| Crystal | Symmetry | Theory | Conventional cell volume [Å³] | Number of atoms in the cell | Volume per atom [Å³] |
|---|---|---|---|---|---|
| Y-Rh-Zn-Ga compound YRh₄ZnGa₂ | P4/mmm | r2SCAN meta-GGA | 118.9 | 8 | 14.86 |